Calculated properties

Within r2SCAN meta-GGA, La2Fe2Al (#127) is found to have a total magnetic moment per formula unit of 4.02 μB.

Within r²SCAN+rVV10, InRuO4 (#14) is found to have a net magnetic moment of 0.00 μB per formula unit.

VNbMo2O10 (#99) was studied in DFT (PBE), where its total magnetic moment equals 0.20 μB per formula unit.

Within r2SCAN meta-GGA, LaFe (#166) (remark: doubtful: it relaxed to a cell whose proportions differ from the given one's by over 8%; other calculations of this phase find no net moment) is found to have a total spin moment of 1.85 μB/formula unit.

LiReO2F4 (P-421m) was studied in HSE06+D3, where its magnetic moment per formula unit equals 0.00 μB.

Within r2SCAN meta-GGA, Be2TiN2 (#194) is found to have a total magnetization per formula unit of 0.00 μB.

Within r²SCAN+rVV10, B13CN (#11) is found to have a total spin moment of 0.00 μB per formula unit.

Within r2SCAN meta-GGA, WFeCo2 (#123) is found to have a total spin moment of 2.0 μB per formula unit.

Ca3CdO4 (#59) was studied in r2SCAN meta-GGA, where its net magnetic moment equals 0.00 μB/formula unit.

K3Fe2Se4 (#62) was studied in r²SCAN+rVV10, where its total magnetization per formula unit equals 0.00 μB.

Within r²SCAN+rVV10, CsInO2 (I-42d) is found to have a net magnetic moment of 0.00 μB per formula unit.

Ti2Co3Pt3 (Pmmm) was studied in r2SCAN meta-GGA, where its magnetic moment equals 2.69 μB per formula unit.

Rb3AuS (P63/mmc) was studied in r²SCAN+rVV10, where its magnetic moment per formula unit equals 0.00 μB.

SrBNCl2 (#150) was studied in r²SCAN+rVV10, where its net moment equals 0.00 μB/formula unit.

Within r2SCAN meta-GGA, Ag2NiFeF7 (#74) is found to have a net magnetic moment of 3.00 μB per formula unit.

Within r2SCAN meta-GGA, BaZnInP2 (#166) is found to have a magnetic moment of 0.00 μB per formula unit.

Within DFT (PBEsol), potassium hexafluoroprotactinate(V) (KPaF6) (#225) is found to have a total magnetic moment of 0.00 μB per formula unit.

Ac4SbAs2N (#122) was studied in r2SCAN meta-GGA, where its magnetic moment per formula unit equals 0.00 μB.

MoF5 (C2/m) was studied in HSE06+D3 (remark: D3 may have made this false), where its net magnetic moment equals 0.00 μB/formula unit.

Within r2SCAN meta-GGA, YHg3 (#194) is found to have a magnetic moment of 0.00 μB/formula unit.

M'-terbium tantalate was studied in HSE06 hybrid DFT (remark: 4f moments left out), where its net magnetic moment equals 0.00 μB per formula unit.

Within r2SCAN meta-GGA, Sc5Mg3Pd2Cd2 (#216) is found to have a net moment per formula unit of 0.00 μB.

Within r2SCAN meta-GGA, BaSbO3 (Pm-3m) is found to have a total spin moment of 0.00 μB per formula unit.

CrTiTaO6 (#102) was studied in r²SCAN+U, where its net magnetic moment equals 0.00 μB per formula unit.

Within r2SCAN meta-GGA, YCo3Cu2 (#191) is found to have a total spin moment of 0.00 μB/formula unit.

Within r2SCAN meta-GGA, TlNbB2O6 (Pna21) is found to have a magnetic moment per formula unit of 0.00 μB.

6H-gallium arsenide (#186) was studied in r²SCAN+rVV10, where its total spin moment per formula unit equals 0.00 μB.

Within r2SCAN meta-GGA, Ca2MnI6 (#162) (remark: another spin order may be lower) is found to have a magnetic moment of 5.00 μB/formula unit.

brown phase BaNd2CuO5 was studied in RPBE (remark: in its own antiferromagnetic order; 4f moments left out), where its total magnetic moment equals 0.00 μB per formula unit.

Within DFT (PBE), CsEuI3 (Pnma) is found to have a total spin moment of 7.0 μB per formula unit.

Within r2SCAN meta-GGA, half-Heusler FeTiTe is found to have a total magnetization per formula unit of 0.00 μB.

quaternary Heusler CrFeCoGe (F-43m) was studied in DFT (PBEsol) (remark: another spin order may be lower), where its total magnetic moment equals 3.00 μB/formula unit.